Computed values

## orthorhombic YMn2B6 [Immm]
r2SCAN results
magnetisation μ_0M computed with the r²SCAN functional: 0.00 T